Formula  Space group  Method  Result
triclinic CoAlW$_2$O$_8$  P$\bar{1}$  r²SCAN+U and HSE06  static permittivity 18.1
K2CdPb  Cmcm  r²SCAN shifted to the HSE06 gap+SOC  refractive index at 589 nm (along a) 2.26; refractive index at 589 nm (along b) 3.56; refractive index at 589 nm (along c) 3.43